r2SCAN with HSE06 band edges run on wurtzite aluminum nitride (P6₃mc, No. 186), tin at the aluminum position finished: zero phonon line (hole capture at charge -1) = 4.44 eV, relaxation energy (hole capture at charge -1) = 1.09 eV, mean phonon energy (hole capture at charge -1) = 63 meV, lower bound on the Huang Rhys factor (hole capture at charge -1) = 17.4, classical barrier to nonradiative capture (hole capture at charge -1) = 2.57 eV, emission peak if radiative (hole capture at charge -1) = 3.35 eV
r2SCAN+U run on monoclinic ScCeCl₅ (P2₁/m, No. 11) finished: calculated band gap = 0.4 eV
DFT (r2SCAN) run on orthorhombic Ca₂PN₃(001) (Cmce, No. 64), N-terminated, with Ca beneath finished: outer atoms move out from slab middle (N) = -0.02 Å
DFT (r2SCAN) run on Cu3TaTe4 (Fmm2) finished: magnetic moment = 0.0 μB/atom
r2SCAN+rVV10 run on tetragonal GaHg₂CuTe₄ (I4̄2m, No. 121), temperature: 300 K finished: cubic forces at classical thermal displacements percent of harmonic = 24, four phonon percent of heat carrying phonons scattering = 28, tunnelling percent of conductivity = 6
r2SCAN+rVV10 run on orthorhombic SnGe₂Se₂S (Cmc2₁, No. 36) finished: mean Bader basin volume (Sn) = 31.9 Å³, mean Bader basin volume (Ge) = 24.0 Å³, mean Bader basin volume (Se) = 34.2 Å³, mean Bader basin volume (S) = 29.9 Å³
DFT (r2SCAN) run on CuAl2SiBS7 (P31) finished: strain at the best simple match to GaAs(111) that keeps its symmetry = 2.4 %
DFT (r2SCAN) run on cubic CoTcTiGe (F4̄3m, No. 216) finished: mean Bader charge (Ti) = 1.35 e, mean Bader charge (Tc) = -0.71 e, mean Bader charge (Co) = -0.46 e, mean Bader charge (Ge) = -0.18 e
DFT-PBEsol run on orthorhombic CuNiLuLa (Amm2, No. 38) finished: lowest optical phonon at the zone centre (negative if imaginary) = 88.44 cm⁻¹, electron-phonon coupling constant λ = 0.586, electrons' mean free path at 300 K = 3.452 nm
DFT-PBEsol run on orthorhombic Ga₃InPSb₃ (Amm2, No. 38), (100) in-plane biaxial strain of +1.5% finished: calculated band gap = 0.0 eV
r2SCAN+rVV10 run on orthorhombic MnBi₂Cs₂S₅ (Pnma, No. 62) finished: distance to the next valence band of its spin = 0.00 eV
r2SCAN+rVV10 run on Im-3m Mo(100) on P4/nmm Ta2Se(001) finished: work of separation = 1.93 J/m², shortest distance across = 2.43 Å, contact potential = 0.424 eV